Computed values

trigonal Ba2SrAg3P3 [P3m1] / HSEsol / total spin moment per formula unit 0.00 μB